Within PBEsol, LaNbP₂ [R3̄m, #166] is found to have a unit cell volume (hexagonal axes, Z = 3) of 239.8 Å³ and a volume per atom of 19.98 Å³.
Al₂La₈Sn [Immm, #71] was studied in r2SCAN, where its conventional cell volume equals 702.5 Å³ and its number of formula units Z equals 2.